Simulation summary

MS2 run on orthorhombic RbCu2VS4 (Ama2, #40) finished: unit cell volume = 731.5 Å³, number of atoms in the cell = 32
DFT (LDA) run on orthorhombic LaBiAl2O6 (Imm2, #44) finished: conventional cell volume (20 atoms) = 211.7 Å³, volume per atom = 10.58 Å³
DFT (r2SCAN) run on hexagonal RuBe3 (P63/mmc, #194) finished: unit cell volume (Z = 2) = 74.08 Å³, volume per atom = 9.260 Å³
EAM (force field) run on Co2PdNi4 (I4mm) finished: conventional cell volume (Z = 2) = 162.5 Å³
PBEsol, at 300 K with vibrations, on the crystal relaxed again in that run on body-centered cubic W finished: unit cell volume (2 atoms) = 31.52 Å³
r2SCAN+rVV10 run on cubic Ca3PbSe4 (Pm-3m, #221) finished: unit-cell volume (8 atoms) = 213.9 Å³, volume per atom = 26.74 Å³
DFT (r2SCAN) run on orthorhombic Ba3Ag4Au4 (Immm, #71) finished: unit cell volume (22 atoms) = 594.7 Å³
SCAN+rVV10 run on monoclinic GaAl3PAs3 (Cm, #8) finished: volume of the conventional unit cell = 352.8 Å³, number of formula units Z = 2
rev-vdW-DF2 run on orthorhombic SbB2P3 (Cmcm, #63) finished: unit cell volume (24 atoms) = 435.7 Å³
MACE-MPA-0 (machine-learned potential) run on LiCuInGaO4 (P3m1) finished: conventional cell volume (8 atoms) = 102.4 Å³
DFT (r2SCAN) run on tetragonal LiOsP (P4/nmm, #129) finished: cell volume V = 92.64 Å³, number of atoms in the cell = 6
GFN1-xTB (tight binding) run on tetragonal SnGe2Si13 (P-42m, #111) finished: cell volume (16 atoms) = 364.5 Å³, volume per atom = 22.78 Å³
DFT (r2SCAN) run on orthorhombic Na3AlP2 (Ibam, #72) finished: unit cell volume = 532.8 Å³, number of atoms in the cell = 24
DFT-PBEsol run on TiGe3C4 (R3m) finished: unit cell volume (hexagonal axes) = 291.9 Å³, number of formula units Z = 3
r2SCAN+D3(BJ) run on monoclinic GaSe (C2/m, #12) finished: unit cell volume (Z = 12) = 590.8 Å³, volume per atom = 24.62 Å³
r2SCAN+rVV10 run on monoclinic C19H10ClNO4 (Cc, #9) finished: volume of the conventional unit cell (140 atoms) = 1411 Å³